Simulation summary

| Formula | Space group | Case | Method | Remark | Result | measured |
|---|---|---|---|---|---|---|
| WMoO₆ | R3m | holes | HSE06 + SOC | - | 600 K Seebeck coefficient when doped to 1e+18 carriers per cubic centimeter 817 uV/K; 600 K Seebeck coefficient when doped to 1e+19 carriers per cubic centimeter 618 uV/K; 600 K Seebeck coefficient when doped to 1e+20 carriers per cubic centimeter 420 uV/K; 600 K Seebeck coefficient when doped to 1e+21 carriers per cubic centimeter 222 uV/K | - |
| Hf₂MnRu | P4/mmm | - | r²SCAN | - | real part of the dielectric constant at a wavelength of 633 nm -0.55; Im(ε) at 633 nm 19 | - |
| Bi₄Ti₃O₁₂ | Pc | - | r²SCAN shifted to the HSE06 gap + SOC | - | n_∞ 2.42; high-frequency dielectric constant ε_∞ 5.86; refractive index at a wavelength of 589 nm 2.52; Δn(λ → ∞) 0.063; optical anisotropy Δn (589 nm) 0.076; Abbe value 20 | Bi4Ti3O12 (phase not stated): refractive index 2.6725 (at 589 nm) |
| Rb₄OI₂ | I4/mmm | - | r²SCAN+rVV10 | - | DOS effective mass m_d* of the conduction band 0.35 m_0; effective density of states in the conduction band at room temperature 5.3e+18 cm^-3; energy separation to the next conduction band 1.00 eV; m_h* 1.6 m_0; hole DOS mass m_dh 6.0 m_0; valence band effective density of states N_v at room temperature 3.6e+20 cm^-3 | - |
| Zr₂W₂C₃ | C2/m | - | r²SCAN | - | maximum ρλ over the transport axes 16.8 ×10⁻¹⁶ Ω m² | - |
| Ti₆NiP₂ | P-62m | - | r²SCAN | - | average Bader volume of Ti 11.5 Å^3; average Bader volume of Ni 19.9 Å^3; average Bader volume of P 21.7 Å^3 | - |
| Dy3AgGeS7 | P63 | Ag on Dy's site | r²SCAN with HSE06 band edges | further charges may be stable | zero-phonon line for electron capture in charge state -1 1.95 eV; Franck-Condon shift d_FC for capture of an electron by a center of charge -1 0.32 eV; avg. phonon energy (e⁻ capture at q = -1) 23 meV; classical NMP barrier (e⁻ capture, initial charge state -1) 2.03 eV; PL band maximum ħω_max for radiative capture of a CBM electron in charge state -1 1.62 eV; emission linewidth at room temperature for electron capture by the -1 charge state 0.31 eV | - |
| Na₃Sn | Fm-3m | - | r²SCAN | - | relative excess of the density of states just below the Fermi level over that just above 6 %; smaller of the densities of states just below and just above the Fermi level 0.61 per eV per atom | - |
| Y₅Sc₃Sb₈ | R-3m | - | r²SCAN+rVV10 | metallic, and in good metals electrons carry most of the heat | ratio of bulk to shear moduli (K/G) 1.67; longitudinal wave velocity 4.59 km/s; speed of sound (transverse waves) 2.65 km/s; average sound velocity 2.94 km/s; Debye characteristic temperature 289 K; κ_L,min 0.60 W/m·K | - |
| Mg₆PdPt | R-3m | - | r²SCAN | - | bulk modulus B 75 GPa | - |
| Ba₂GeSe | Cmcm | - | Boltzmann equation in r²SCAN+rVV10 | without scattering by electrons; metallic, and in good metals electrons carry most of the heat; the lattice part leaves out scattering by electrons, so may be too high | ratio of κ_L in the most conductive direction to that in the least conductive at room temperature (Boltzmann transport, r²SCAN) 3.19; r2SCAN BTE phonon thermal conductivity κ_ph in the direction of poorest heat conduction at room temperature 1.44 W/m·K; average κ_lat (r2SCAN+vdW, 300 K) 3.5 W/m·K | - |
| SrAl₂GeO₆ | C2/c | N_O defect, Wyckoff position 8f (0.14, 0.21, 0.7), at the chemical potential limit most favorable to the defect | r²SCAN with HSE06 band edges | - | defect formation energy at the valence band maximum (q = +1) 2.12 eV; defect formation energy at the valence band maximum (q = 0) 3.27 eV; defect formation energy at the valence band maximum (q = -1) 6.03 eV | - |
| BaLa₂ZnO₅ | I4/mcm | - | r²SCAN | - | bulk modulus B 118 GPa | - |
| Ag₃BiCd₂O₆ (001) surface | C2/m | terminated by a half-occupied layer of Ag over 3 O | r²SCAN | - | electron work function 4.7 eV | - |
| NiCr₂Se₄ | C2/m | - | r²SCAN | - | magnetic moment 0.0 μB per atom | - |
| La₂CuTe₄ | P2₁/m | - | r²SCAN+rVV10 | - | average Bader volume of La 23.1 Å^3; average Bader volume of Cu 15.1 Å^3; average Bader volume of Te 37.4 Å^3 | - |
| IrTeSe4 | C2/m | - | r²SCAN+rVV10 | - | real part of the dielectric constant at a wavelength of 633 nm 7.6; Im(ε) at 633 nm 25 | - |
| Sc2TiZn | P4/mmm | - | r²SCAN + SOC | - | orbital moment per Ti atom (M ∥ c) -0.011 μB; orbital moment per Ti atom (M ∥ a) -0.014 μB | - |
| amorphous B69H24N7 at 2.274 g/cm³ | - | - | r²SCAN+rVV10 | a learned potential made the glass | Young's modulus 292.752 GPa; average atomic coordination 5.777; mean bond length ⟨d⟩ 1.752 Å; formation energy per atom 0.040 eV/atom; p 11.650 GPa | - |
| La₂Cu₁₅Al₂ | R-3m | - | r²SCAN | - | V_zz at the La nucleus 4.81 ×10²¹ V/m²; EFG asymmetry parameter η at the La site 0.00; absolute value of eQV_zz/h at the lanthanum nucleus 24.0 MHz; position of the highest-frequency peak in the lanthanum NQR spectrum 5.14 MHz; V_zz at the Al nucleus -0.93 ×10²¹ V/m²; EFG asymmetry parameter η at the Al site 0.00 | - |
| C₄H₁₂Cl₄Se₂Te | P2₁/c | - | r²SCAN+rVV10 shifted to the HSE06 gap | - | n at 589 nm along the indicatrix axis 14° from the crystallographic c axis 2.09; index of refraction at 589 nm along a principal axis tilted 39° from a 2.78; real part of the refractive index for E ∥ b at 589 nm 2.88 | - |
| Zr₂NbMoC₄ | R3m | - | r²SCAN | - | spectral position of the reflectivity minimum 460 nm; dip reflectance 38 % | - |
| Li4Zn4AsP3 | Cm | - | r²SCAN | - | enthalpy of formation -0.6 eV/atom | - |
| Ca₃Pb₂SnTe₆ | C2/m | - | r²SCAN+rVV10 | - | average volume per atom 33 Å³ per atom | - |
| SbAs | R3m | - | PBE | - | enthalpy of formation 0.0 eV/atom | - |
| MgZn₄S₅ | P3m1 | Zn_Mg defect, lattice site 1a (0 0 0.2), growth environment most favourable for its incorporation | r²SCAN with HSE06 band edges | Its formation energy is below zero at every Fermi level, so either the crystal takes up this defect in bulk, or a competing phase that would limit it isn't listed | formation energy with the Fermi level at midgap -0.11 eV | - |
| Sr₂Ti₇O₁₆ | R-3 | - | r²SCAN | - | ν of the strongest IR band 302 cm^-1; integrated IR intensity (strongest peak) 11476 km/mol; infrared intensity sum 42588 km/mol; wavenumber of the highest-lying longitudinal polar phonon 762 cm^-1 | - |
| BaSrBiF | P4/nmm | - | r²SCAN+D3(BJ) | doubtful | ε(0) 17 | - |
| CrTi3S6 | P-31c | - | HSE06 | - | theoretical VBM–CBM gap 0.2 eV | - |
| AgAu₂TeSe₃I | Cm | - | rev-vdW-DF2 | doubtful: it relaxed to a cell whose proportions differ from the given one's by over 8% | average volume per atom 28 Å³ per atom | - |
| SrGeTeO₆ | P312 | Teᵢ defect, optimal growth conditions for forming the defect | r²SCAN with HSE06 band edges | further charges may be stable | formation energy with the Fermi level at midgap 3.64 eV | - |
| Zr₃SeCl₇ | P3m1 | - | HSE06 | - | theoretical smallest direct band-gap energy E_g,dir 1.37 eV | - |